First-principles data

crystal  symmetry  method  result
orthorhombic Mg8Pd2In3  Cmmm, no. 65  DFT (r2SCAN)  imaginary dielectric function ε2 (interband only) at 0.5 eV 92; imaginary dielectric function ε2 (interband only) at 0.75 eV 73; imaginary dielectric function ε2 (interband only) at 1 eV 51; imaginary dielectric function ε2 (interband only) at 1.25 eV 33; imaginary dielectric function ε2 (interband only) at 1.5 eV 23; imaginary dielectric function ε2 (interband only) at 2 eV 18
monoclinic CuAuTeSe3  P21/m, no. 11  DFT (r2SCAN)  imaginary dielectric function ε2 (interband only) at 0.5 eV 0.06; imaginary dielectric function ε2 (interband only) at 0.75 eV 1.8; imaginary dielectric function ε2 (interband only) at 1 eV 8.9; imaginary dielectric function ε2 (interband only) at 1.25 eV 18; imaginary dielectric function ε2 (interband only) at 1.5 eV 22; imaginary dielectric function ε2 (interband only) at 2 eV 15
tetragonal Mg4PdSn3  P4/mmm, no. 123  DFT (r2SCAN)  imaginary dielectric function ε2 (interband only) at 3 eV 11; imaginary dielectric function ε2 (interband only) at 5 eV 3.5
orthorhombic Ta3NiC  Cmcm, no. 63  DFT (r2SCAN)  imaginary dielectric function ε2 (interband only) at 0.5 eV 59; imaginary dielectric function ε2 (interband only) at 0.75 eV 48; imaginary dielectric function ε2 (interband only) at 1 eV 32; imaginary dielectric function ε2 (interband only) at 1.25 eV 24; imaginary dielectric function ε2 (interband only) at 1.5 eV 27; imaginary dielectric function ε2 (interband only) at 2 eV 23
monoclinic Sr3ZnAl3  C2/m, no. 12  DFT (r2SCAN)  imaginary dielectric function ε2 (interband only) at 0.5 eV 38; imaginary dielectric function ε2 (interband only) at 0.75 eV 27; imaginary dielectric function ε2 (interband only) at 1 eV 23; imaginary dielectric function ε2 (interband only) at 1.25 eV 23; imaginary dielectric function ε2 (interband only) at 1.5 eV 20; imaginary dielectric function ε2 (interband only) at 2 eV 16
CaRh6GeAs3  P-6m2  DFT (r2SCAN)  imaginary dielectric function ε2 (interband only) at 0.5 eV 47; imaginary dielectric function ε2 (interband only) at 0.75 eV 39; imaginary dielectric function ε2 (interband only) at 1 eV 25; imaginary dielectric function ε2 (interband only) at 1.25 eV 24; imaginary dielectric function ε2 (interband only) at 1.5 eV 24; imaginary dielectric function ε2 (interband only) at 2 eV 20
monoclinic La3Mg2In4  C2/m, no. 12  DFT (r2SCAN)  imaginary dielectric function ε2 (interband only) at 3 eV 11; imaginary dielectric function ε2 (interband only) at 5 eV 6.2
tetragonal HfRh2IrB  P4/mmm, no. 123  DFT (r2SCAN)  imaginary dielectric function ε2 (interband only) at 3 eV 23; imaginary dielectric function ε2 (interband only) at 5 eV 12
cubic Y4IrAl12  Im-3m, no. 229  DFT (r2SCAN)  imaginary dielectric function ε2 (interband only) at 0.5 eV 80; imaginary dielectric function ε2 (interband only) at 0.75 eV 48; imaginary dielectric function ε2 (interband only) at 1 eV 36; imaginary dielectric function ε2 (interband only) at 1.25 eV 38; imaginary dielectric function ε2 (interband only) at 1.5 eV 29; imaginary dielectric function ε2 (interband only) at 2 eV 25
orthorhombic palladium diselenide  -  r2SCAN+rVV10  imaginary dielectric function ε2 (interband only) at 3 eV 12; imaginary dielectric function ε2 (interband only) at 5 eV 6.1
monoclinic SrMg3Au  P21/m, no. 11  DFT (r2SCAN)  imaginary dielectric function ε2 (interband only) at 0.5 eV 108; imaginary dielectric function ε2 (interband only) at 0.75 eV 58; imaginary dielectric function ε2 (interband only) at 1 eV 36; imaginary dielectric function ε2 (interband only) at 1.25 eV 23; imaginary dielectric function ε2 (interband only) at 1.5 eV 18; imaginary dielectric function ε2 (interband only) at 2 eV 12
SrPdZn4  Pmma  DFT (r2SCAN)  imaginary dielectric function ε2 (interband only) at 0.5 eV 90; imaginary dielectric function ε2 (interband only) at 0.75 eV 56; imaginary dielectric function ε2 (interband only) at 1 eV 43; imaginary dielectric function ε2 (interband only) at 1.25 eV 29; imaginary dielectric function ε2 (interband only) at 1.5 eV 17; imaginary dielectric function ε2 (interband only) at 2 eV 9.7
Sr2GaSbAs  P21/m  r2SCAN+rVV10  imaginary dielectric function ε2 (interband only) at 0.5 eV 2.6; imaginary dielectric function ε2 (interband only) at 0.75 eV 2.1; imaginary dielectric function ε2 (interband only) at 1 eV 3.6; imaginary dielectric function ε2 (interband only) at 1.25 eV 4.9; imaginary dielectric function ε2 (interband only) at 1.5 eV 9.2; imaginary dielectric function ε2 (interband only) at 2 eV 5.3
orthorhombic CaMgPt2P2  Pmc21, no. 26  DFT (r2SCAN)  imaginary dielectric function ε2 (interband only) at 3 eV 15; imaginary dielectric function ε2 (interband only) at 5 eV 7.4
MgPdCuIn  F-43m  DFT (r2SCAN)  imaginary dielectric function ε2 (interband only) at 0.5 eV 33; imaginary dielectric function ε2 (interband only) at 0.75 eV 6.5; imaginary dielectric function ε2 (interband only) at 1 eV 2.6; imaginary dielectric function ε2 (interband only) at 1.25 eV 1.4; imaginary dielectric function ε2 (interband only) at 1.5 eV 0.85; imaginary dielectric function ε2 (interband only) at 2 eV 1.6
tetragonal La12ScAl3  P4/mmm, no. 123  DFT (r2SCAN)  imaginary dielectric function ε2 (interband only) at 0.5 eV 82; imaginary dielectric function ε2 (interband only) at 0.75 eV 60; imaginary dielectric function ε2 (interband only) at 1 eV 50; imaginary dielectric function ε2 (interband only) at 1.25 eV 46; imaginary dielectric function ε2 (interband only) at 1.5 eV 38; imaginary dielectric function ε2 (interband only) at 2 eV 26